r²SCAN+U predicts that PbMn(SO4)2 (P43212) has a highest phonon frequency of 1216 cm-1, a highest longitudinal phonon frequency at gamma of 1216 cm-1, a mean phonon frequency of 462 cm-1, a Debye temperature of the mean phonon frequency of 885 K, a widest phonon gap of 325 cm-1 and a zero point energy of 85.8 meV/atom. r²SCAN+U gives Ag2CoGaF7 (Imma) an electron effective mass of 0.53 electron masses. r²SCAN+rVV10 gives BaSc2F8 (C2) a density of 3.94 g/cm³, an energy above competing phases of 29 meV/atom and a cohesive energy of 5.89 eV/atom. r2SCAN meta-GGA gives La2Pd4Sn3Bi (P-4m2) a calculated band gap of 0.00 eV.